Calculated properties

Q: What does r2SCAN give for Fe1 Ir2 Mg1 [Fm-3m]?
A: The unit-cell volume is 223.1 Å³ and the number of formula units Z is 4.

Q: What does MACE-MPA-0 (machine-learned potential) give for Co4 Cu5 Si3 [P-43m]?
A: The cell volume V (Z = 1) is 160.9 Å³ and the volume per atom is 13.40 Å³.

Q: What does AM05 give for BaH2 (barium hydride) [Pnma]?
A: The volume of the conventional unit cell (Z = 4) is 215.9 Å³.

Task: estimate the PET-MAD-S 1.6 (machine-learned potential) result for alpha-quartz germanium dioxide [P3121].
Answer: unit-cell volume (Z = 3) 123.2 Å³

Q: What does mBEEF give for rutile-type silica?
A: The unit-cell volume is 46.59 Å³ and the number of atoms in the cell is 6.

Q: What does SevenNet-0 (machine-learned potential) give for Ca2 Cl1 P1 S2 Zn2 [Imm2]?
A: The cell volume is 362.2 Å³ and the number of formula units Z is 2.

Task: estimate the r2SCAN result for P4 Ru1 Si2 [Cm].
Answer: unit cell volume 229.2 Å³ and number of atoms in the cell 14

Q: What does r2SCAN give for B2 C2 Sr1 [P4/mbm]?
A: The unit cell volume is 119.1 Å³ and the number of formula units Z is 2.